| crystal | space group | theory | constant-volume heat capacity at 50 K [J/(mol K)] | constant-volume heat capacity at 100 K [J/(mol K)] | constant-volume heat capacity at 200 K [J/(mol K)] | constant-volume heat capacity at 298 K [J/(mol K)] | constant-volume heat capacity at 600 K [J/(mol K)] | constant-volume heat capacity at 1000 K [J/(mol K)] |
|---|---|---|---|---|---|---|---|---|
| rhombohedral Cu3NbSeS3 | R3m | r2SCAN meta-GGA | 52.8 | 112.8 | 164.8 | 181.6 | 194.4 | 197.6 |
| monoclinic Sr2ZnPN | P21/m | r2SCAN meta-GGA | 32.5 | 71.0 | 102.0 | 112.5 | 121.5 | 123.5 |
| cubic Na2MoO3(SeO3) | P213 | r2SCAN meta-GGA | 41 | 97 | 159 | 191 | 229 | 242 |
| orthorhombic GeB3 | Imma | r2SCAN meta-GGA | 5.2 | 16.8 | 37.6 | 55.6 | 83.2 | 93.2 |
| tetragonal LaCoIn5 | P4/mmm | r2SCAN meta-GGA | 84.7 | 140.0 | 164.5 | 170.1 | 173.6 | 174.3 |
| triclinic MgGaAlTeSe3 | P1 | r2SCAN+rVV10 | 56.7 | 105.7 | 148.4 | 161.7 | 170.8 | 173.6 |
| monoclinic C16H14K2N6O5 | C2 | r2SCAN+rVV10 | 116 | 206 | 327 | 439 | 697 | 864 |
| monoclinic yttrium dititanate (Y2Ti2O7) | C2/m | r2SCAN meta-GGA | 33 | 88 | 166 | 208 | 253 | 266 |
| monoclinic Mn2TiTe6 | C2/m | r2SCAN+rVV10 | 104.4 | 170.1 | 207.9 | 216.9 | 222.3 | 224.1 |
| alpha-Fe6Ga5 | - | r2SCAN meta-GGA | 66 | 163 | 236 | 256 | 270 | 273 |
| monoclinic BiScS3 | P21/m | r2SCAN+rVV10 | 32.5 | 70.5 | 104.5 | 115.0 | 122.0 | 124.0 |
| rhombohedral La3YO6 | R-3 | r2SCAN meta-GGA | 38 | 103 | 181 | 213 | 239 | 246 |
| tetragonal Rb2In3 | I4/mmm | r2SCAN meta-GGA | 86.5 | 111.0 | 121.0 | 123.0 | 124.5 | 124.5 |
| orthorhombic Fr2S2 | Immm | r2SCAN+rVV10 | 60.4 | 80.8 | 91.6 | 95.6 | 98.4 | 99.2 |
| monoclinic Ca5ZnO6 | C2/m | r2SCAN meta-GGA | 35 | 107 | 210 | 252 | 286 | 294 |
| cubic yttrium oxyfluoride (YOF) | F-43m | r2SCAN meta-GGA | 6.6 | 24.6 | 50.4 | 61.8 | 71.1 | 73.5 |